Computed values

[HSE] monoclinic ordered YScHf0.5Zr0.5O5 (Cm) (remark: doubtful: it includes the strain energy of another functional's geometry): energy relative to the composition-weighted average of Y4HfZrO10 and Sc4HfZrO10 in their Amm2 forms = 15.35 meV atom⁻¹